DFT results

| crystal | space group | method | ρ_calc [g/cm³] | energy of cohesion [eV atom⁻¹] |
|---|---|---|---|---|
| Li4CuCl5 | P21/m | r²SCAN | 2.56 | 3.41 |